Simulation summary

crystal	space group	method	result
Ti3NbC3N	Amm2	r2SCAN	cell volume V 164.4 Å³; number of formula units Z 2
alpha-MnSe	-	r2SCAN	cell volume V (Z = 4) 159.5 Å³
RbIn4	I4/mmm, #139	HSE06	unit-cell volume 312.6 Å³; number of formula units Z 2
NiAs-type MgS	-	LDA	cell volume V 67.93 Å³; number of formula units Z 2
Y3Zn4Ga4	Immm, #71	r2SCAN	volume of the unit cell (22 atoms) 414.3 Å³
Ta2NbVS8	Pmm2, #25	rVV10	volume of the unit cell (12 atoms) 236.4 Å³
LaAgPt2In2	Cccm, #66	PET-OMAD-S (machine-learned potential)	cell volume 500.6 Å³; number of atoms in the cell 24; volume per atom 20.86 Å³
C15b HfNi5	-	OFR2	unit-cell volume 286.1 Å³; number of atoms in the cell 24